{"compound": "IrPtNaO4", "space_group": "Imma", "method": "r²SCAN", "CBM effective mass [m0]": 0.80}
{"compound": "CaFe2P4O14", "space_group": "P-1", "method": "r2SCAN+U", "CBM effective mass [m0]": 32.00}
{"compound": "BSe", "space_group": "Fmm2", "method": "r2SCAN+rVV10", "remark": "doubtful", "CBM effective mass [m0]": 0.36}
{"compound": "Bi2CaS4", "space_group": "R-3m", "method": "r2SCAN+rVV10", "CBM effective mass [m0]": 0.33}